First-principles data

r2SCAN+U run on NiV2O4(SeO3)2 (No. 2) finished: mean local plus induced spin moment per Ni atom = 2 μB
r2SCAN+rVV10 run on CuSO3 (C2/m) finished: mean local plus induced spin moment per Cu atom = 1 μB
r²SCAN run on Ba2CeTcO6 (No. 225) finished: mean local plus induced spin moment per Tc atom = 2.94 μB
r2SCAN+U run on TlMn(SO4)2 (No. 2) finished: mean local plus induced spin moment per Mn atom = 4 μB
r2SCAN+rVV10 run on In2VTe4 (No. 164) finished: mean local plus induced spin moment per V atom = 3 μB
r2SCAN+U run on Bi2ZnCrO6 (Cm) finished: mean local plus induced spin moment per Cr atom = 2 μB
r²SCAN run on Co2ZnGe (No. 123) finished: mean local plus induced spin moment per Co atom = 0.60 μB
r2SCAN+U run on Rb2CaEuSb2 (No. 115) finished: mean local plus induced spin moment per Eu atom = 6.97 μB
r2SCAN+U run on Tl3VF6 (No. 166) finished: mean local plus induced spin moment per V atom = 2 μB
r2SCAN+U run on Cr2TiO5 (No. 63) finished: mean local plus induced spin moment per Cr atom = 3 μB
r²SCAN run on RaLaZnRuO6 (No. 8) finished: mean local plus induced spin moment per Ru atom = 2.93 μB